[HISS] ZnS (zinc monosulfide) [P42/mnm]: computed band gap Eg = 4.05 eV [lab value: ZnS (β, F-43m): band gap = 3.54 eV (300 K)]
[r2SCAN] VRh2Ir [Cmcm]: computed band gap Eg = 0.00 eV
[HSE06] Y2SiO5 (yttrium oxyorthosilicate) [C2/c]: computed band gap Eg = 6.21 eV
[PBEsol] Ni2Si (dinickel silicide), slab cut parallel to the (100) plane, about 8 Å thick, with Pt for the outermost Ni: computed band gap Eg = 0.00 eV